r2SCAN predicts that HPPtSe (Pc) has a cell volume of 146.2 Å³, a number of atoms in the cell of 8 and a volume per atom of 18.28 Å³. optB88-vdW predicts that CuHgO6Se2 (P2_1/c) has a volume of the conventional unit cell of 596.8 Å³ and a number of formula units Z of 4. HSE06+D3 gives Bi3SbSe2Te4 (Cm) a conventional cell volume (Z = 2) of 640.2 Å³. MS2 predicts that CuSiO3·H2O (R-3) has a cell volume V (hexagonal axes, Z = 18) of 1436 Å³. HSE06 gives HfNb5 (Cmmm) a unit cell volume (12 atoms) of 222.8 Å³. r2SCAN+rVV10 predicts that Li2C6I (R3m) has a conventional cell volume (hexagonal axes, Z = 3) of 342.4 Å³. r2SCAN gives GaO3Ru (P-1) a conventional cell volume (Z = 2) of 102.2 Å³ and a volume per atom of 10.22 Å³. r2SCAN gives Al3GeV (R-3m) a unit-cell volume (hexagonal axes, Z = 3) of 284.1 Å³.